Calculations on La2Ru2Sn in C2/c, #15 with r2SCAN yield a 5s-projected electron count per Sn site in the occupied bands of 1.3, an occupied Sn 5s band centre relative to EF of -7.83 eV, a 5p-projected electron count per Sn site in the occupied bands of 2.7 and an occupied Sn 5p band centre relative to EF of -2.65 eV.